First-principles data

When C15H13ClN2O2S (space group P-1) is calculated with r²SCAN+rVV10, the energy above the convex hull is 250 meV per atom, the atomization energy per atom is 5.01 eV/atom and the crystal density is 1.55 g/cm³.
When C$_{18}$H$_{13}$Cl$_2$NO$_3$ (space group No. 2) is calculated with r²SCAN+rVV10, the energy above the convex hull is 272 meV per atom, the atomization energy per atom is 5.17 eV/atom and the crystal density is 1.58 g/cm³.